Simulation summary

Q: What does PBE give for MnZnSn2O6 [R3]?
A: The unit cell volume (hexagonal axes, Z = 3) is 365.9 Å³ and the volume per atom is 12.20 Å³.

Task: estimate the PET-MAD-S 1.6 (machine-learned potential) result for orthorhombic Cs2MgI3Cl [No. 71].
Answer: unit-cell volume 584.2 Å³ and number of atoms in the cell 14

Q: What does r2SCAN give for LiPd2Al4 [R-3m]?
A: The unit cell volume (hexagonal axes) is 321.3 Å³ and the number of formula units Z is 3.

Q: What does r2SCAN give for orthorhombic Nb2VCAs [No. 63]?
A: The conventional cell volume is 280.0 Å³ and the number of formula units Z is 4.